compound	symmetry	case	method	remark	result
Na2LiRhO4	P2/m	-	r2SCAN shifted to the HSE06 gap	-	refractive index in the long-wavelength limit 2.41; optical permittivity ε_opt 5.83; n(589 nm) 2.85; double refraction at long wavelengths 0.724; birefringence (λ = 589 nm) 1.247; energy at which direct absorption first reaches 1 per micrometre 2.32 eV
HfNbV2O8	Cm	Cr substituting for V (6-fold site), 1 in 6	HSE06	-	total spin moment m_s of the cell 10 μ_B; max. atomic spin moment m_s 2.538 μ_B
tetragonal Sr₂Ir₄InGa₃	P4̄m2, #115	-	r2SCAN	-	unscreened Drude plasma energy 3.73 eV; smallest principal value of unscreened ħω_p 2.50 eV; first (lowest) plasmon energy 13.02 eV; quasi-static Q_LSPR (−ε_1/ε_2) at 633 nm 0.15; percentage of solar radiation absorbed by an opaque slab 41 %; fraction of daylight transmitted by a 10-nm-thick film 21 %
monoclinic Bi₆FeP₂O₁₄F₂	C2/c, #15	-	r2SCAN+U	-	calculated smallest valence-to-conduction band separation at the same k-point 1.59 eV; calculated band-gap energy (incl. SOC) 1.18 eV
a-Si₀.₈₈Ca₀.₁₂O₀.₇₃₄N₀.₇₆₄	-	-	r2SCAN+rVV10	a learned potential made the glass	density 2.70 g/cm³
rhombohedral AlCrO₃	R3̄, #148	-	HSE06	-	calculated smallest valence-to-conduction band separation at the same k-point 5.40 eV; density 4.66 g/cm³; energy relative to the most stable decomposition products 11 meV atom⁻¹
F-43m GaN(110) on P-3m1 SrMg2As2(10-11)	-	-	r2SCAN+rVV10 with HSE06 band edges	-	hole barrier from the film into the substrate -1.16 eV; electron barrier from the substrate into the film -0.0112 eV
tetragonal Sr₄HgTl₃	I4/mmm, #139	-	r2SCAN	-	ε_1 at 633 nm -10; imaginary part of the dielectric constant at a wavelength of 633 nm 6.9
tetragonal AgMg₅	I4/mcm, #140	-	HSEsol	-	density of states within about 0.4 eV of the Fermi energy 0.326 states/eV per atom
tetragonal IrCuZn₂	P4/mmm, #123	(001) surface plane, outermost layer a half-occupied layer of Zn, subsurface IrCu	r2SCAN	-	mean in-plane tensile surface stress 1.0 N/m
WCo2Pt	I-4m2	-	r2SCAN	-	saturation magnetization 0.58 T; spin polarisation at the Fermi level 32 %
rutile IrO₂ (110) covered by rhombohedral Bi₃Se₄ (0001)	-	-	r2SCAN+rVV10	-	work of separation 1.66 J m-2; d_min (film–substrate) 2.13 Å; work function of the film minus that of the substrate -1.17 eV
rhombohedral K₄Pa₃USe₈	R3̄m, #166	-	r2SCAN+rVV10	-	d_NN(Pa–Se) 2.93 Å; d_NN(U–Se) 2.94 Å; d_NN(K–Se) 3.25 Å
Ca5MgIn4	P4/mmm	-	r2SCAN	-	ε_1 at 633 nm -6.7; imaginary part of the dielectric constant at a wavelength of 633 nm 12
phenacite-type Zn₂GeO₄	-	(112̄0) surface plane	r2SCAN	-	surface energy 1.04 J m-2
orthorhombic La₅AgZn₂	Ibam, #72	-	r2SCAN	-	mean atomic volume 30.1 A^3/atom